At the r2SCAN, harmonic level, AlPdSc [#189] shows a lowest optical phonon frequency ω$_{opt}$(Γ) in r2SCAN (< 0 if imaginary) of 107 cm^-1, a max. phonon frequency at q = 0 (r2SCAN, without NAC) of 310 cm^-1, a DFT (r2SCAN) frequency of the lowest-lying period-doubling lattice mode (imaginary taken as negative) of -81 cm^-1, a max. imag. phonon freq. (r2SCAN, listed as negative, 0 if none) of -81 cm^-1 and an upper limit of the r2SCAN phonon spectrum of 310 cm^-1.
At the r2SCAN, harmonic level, BaAl2O4 [P-31m] shows a lowest optical phonon frequency ω$_{opt}$(Γ) in r2SCAN (< 0 if imaginary) of 73 cm^-1, a max. phonon frequency at q = 0 (r2SCAN, without NAC) of 949 cm^-1, a DFT (r2SCAN) frequency of the lowest-lying period-doubling lattice mode (imaginary taken as negative) of 46 cm^-1, a max. imag. phonon freq. (r2SCAN, listed as negative, 0 if none) of 0 cm^-1, an upper limit of the r2SCAN phonon spectrum of 1004 cm^-1 and a centre of gravity of the r²SCAN vibrational density of states of 415 cm^-1.
According to r2SCAN, harmonic, Ni$_{6}$Si$_{2}$B [#189] has a lowest optical phonon frequency ω$_{opt}$(Γ) in r2SCAN (< 0 if imaginary) of 161 cm^-1, a max. phonon frequency at q = 0 (r2SCAN, without NAC) of 582 cm^-1, a DFT (r2SCAN) frequency of the lowest-lying period-doubling lattice mode (imaginary taken as negative) of -14 cm^-1, a max. imag. phonon freq. (r2SCAN, listed as negative, 0 if none) of -14 cm^-1 and an upper limit of the r2SCAN phonon spectrum of 651 cm^-1.
According to r2SCAN, harmonic, Sr$_{4}$As$_{2}$O [#139] (element: O) has a lowest optical phonon frequency ω$_{opt}$(Γ) in r2SCAN (< 0 if imaginary) of 49 cm^-1, a max. phonon frequency at q = 0 (r2SCAN, without NAC) of 357 cm^-1, a DFT (r2SCAN) frequency of the lowest-lying period-doubling lattice mode (imaginary taken as negative) of 16 cm^-1, a max. imag. phonon freq. (r2SCAN, listed as negative, 0 if none) of 0 cm^-1, an upper limit of the r2SCAN phonon spectrum of 451 cm^-1 and a centre of gravity of the r²SCAN vibrational density of states of 139 cm^-1.
At the r2SCAN, harmonic level, half-Heusler PtMgSb shows a lowest optical phonon frequency ω$_{opt}$(Γ) in r2SCAN (< 0 if imaginary) of 133 cm^-1, a max. phonon frequency at q = 0 (r2SCAN, without NAC) of 238 cm^-1, a DFT (r2SCAN) frequency of the lowest-lying period-doubling lattice mode (imaginary taken as negative) of 58 cm^-1, a max. imag. phonon freq. (r2SCAN, listed as negative, 0 if none) of 0 cm^-1, an upper limit of the r2SCAN phonon spectrum of 254 cm^-1 and a centre of gravity of the r²SCAN vibrational density of states of 152 cm^-1.
At the r2SCAN, harmonic level, Li3BN2 [P42/mnm] shows a lowest optical phonon frequency ω$_{opt}$(Γ) in r2SCAN (< 0 if imaginary) of 99 cm^-1, a max. phonon frequency at q = 0 (r2SCAN, without NAC) of 1724 cm^-1, a DFT (r2SCAN) frequency of the lowest-lying period-doubling lattice mode (imaginary taken as negative) of -93 cm^-1, a max. imag. phonon freq. (r2SCAN, listed as negative, 0 if none) of -93 cm^-1 and an upper limit of the r2SCAN phonon spectrum of 1797 cm^-1.